Within r2SCAN, from the Fermi surface, Y3Ni2 in R-3 is found to have an average plasma frequency of 1.69 eV.